Simulation summary

Compound	Space group	Functional	Remark	Result
Al2YSc2N5	R3m, No. 160	PET-OMAD-S (machine-learned potential)	-	cell volume (hexagonal axes) 318.1 Å³; number of formula units Z 3
NbHfSe4	P2/m, No. 10	PBE+D3(BJ)	-	unit cell volume 133.1 Å³; number of formula units Z 1; volume per atom 22.18 Å³
Cs2Li2P2Se6	C2/m	r2SCAN+rVV10	-	volume of the unit cell 712.8 Å³; number of formula units Z 2
cubic ZrPbO3	Pm-3m, No. 221	MACE-MPA-0 (machine-learned potential)	-	conventional cell volume 74.46 Å³; number of formula units Z 1
Ru2AlSc	Fm-3m, No. 225	PET-OMAD-S (machine-learned potential)	-	unit-cell volume 232.0 Å³; number of atoms in the cell 16; volume per atom 14.50 Å³
Zn2K2PAs	P-6m2, No. 187	WC	-	unit-cell volume 148.3 Å³; number of formula units Z 1
Mo2LaRbO8	P4/nnc, No. 126	r²SCAN	-	cell volume V 394.1 Å³; number of formula units Z 2; volume per atom 16.42 Å³
InYK2Cl6	R3, No. 146	r2SCAN+rVV10	-	unit-cell volume (hexagonal axes, 30 atoms) 964.8 Å³
BN	F-43m, No. 216	GGA-PBE	-	unit-cell volume 47.56 Å³; number of atoms in the cell 8; volume per atom 5.945 Å³
Mn2CdP2O10	Fddd, No. 70	PBE+U	-	cell volume V (120 atoms) 1363 Å³
Y2Ru2Ga	Immm	GGA-PBEsol	-	unit cell volume (10 atoms) 194.6 Å³
W4Gd2O15	P21/c, No. 14	r2SCAN+rVV10	-	volume of the conventional unit cell (Z = 2) 669.5 Å³
Cd8IrCu3	Pm-3m, No. 221	HSE	-	unit cell volume 252.2 Å³; number of formula units Z 1
NiAs-type FeSb	P63/mmc	r²SCAN	-	conventional cell volume (4 atoms) 73.88 Å³
Bi13O20	I23	r²SCAN	-	unit-cell volume 1100 Å³; number of formula units Z 2
Ca4AlGa3O10	C2	GGA-PBEsol	-	unit-cell volume 424.8 Å³; number of atoms in the cell 36; volume per atom 11.80 Å³
Ti3CaBa2O9	P4/mmm, No. 123	GGA-PBE	-	unit-cell volume 189.8 Å³; number of formula units Z 1
Pt3Pd3V2	Fmmm, No. 69	r²SCAN	-	volume of the unit cell (Z = 4) 469.1 Å³
Sn2Rh3Ca	P6/mmm, No. 191	r²SCAN	-	cell volume (6 atoms) 118.4 Å³
GaMn3N	P4/mmm, No. 123	r²SCAN	not the ground state	unit-cell volume (5 atoms) 62.53 Å³
RhNiF6	P312, No. 149	GGA-PBEsol	-	unit cell volume 89.01 Å³; number of formula units Z 1; volume per atom 11.13 Å³
AlLiS2	R-3m, No. 166	r²SCAN	-	unit cell volume (hexagonal axes) 190.8 Å³; number of formula units Z 3
BaSr2Pd2	P4/mbm	r²SCAN	-	volume of the unit cell 313.4 Å³; number of formula units Z 2; volume per atom 31.34 Å³
InBr3	C2/m, No. 12	GGA-PBE	-	cell volume V 605.9 Å³; number of atoms in the cell 16; volume per atom 37.87 Å³
B4N3P	P-6m2	MACE-MPA-0+D3(BJ) (machine-learned potential)	-	volume of the conventional unit cell 79.61 Å³; number of atoms in the cell 8
W4TaGeB2	I4/mcm, No. 140	r²SCAN	-	volume of the unit cell (32 atoms) 419.5 Å³
PbZnPt3Sb	P1, No. 1	r²SCAN	-	cell volume 473.5 Å³; number of atoms in the cell 24; volume per atom 19.73 Å³
TiZrRb4Sb4	I222, No. 23	HSE	-	unit cell volume 851.1 Å³; number of formula units Z 2; volume per atom 42.56 Å³
GeC	I-4m2, No. 119	GFN1-xTB (tight binding)	-	unit cell volume 260.8 Å³; number of formula units Z 10; volume per atom 13.04 Å³
C16H8Br8GaS4Se8	C2/c	r2SCAN+D3(BJ)	-	unit cell volume (180 atoms) 3377 Å³; volume per atom 18.76 Å³
Ni4CoO8P	I-4m2, No. 119	r²SCAN	-	unit cell volume 270.5 Å³; number of formula units Z 2
Ga2TeSe	R3m	LDA	-	conventional cell volume (hexagonal axes) 314.0 Å³; number of formula units Z 3